| Formula | Symmetry | Method | 589 nm reflectivity [%] | Optical constant n at 589 nm | Extinction coefficient κ (λ = 589 nm) | Optical constant n at 193 nm | Extinction coefficient κ (λ = 193 nm) |
|---|---|---|---|---|---|---|---|
| TaMnNi5Rh | Pmmm | SCAN | 61.99 | 4.743 | 4.115 | 1.210 | 2.207 |
| monoclinic Sn6S2PoTe3 | C2/m, #12 | GGA-PBEsol | 72.61 | 3.559 | 5.585 | 1.260 | 1.961 |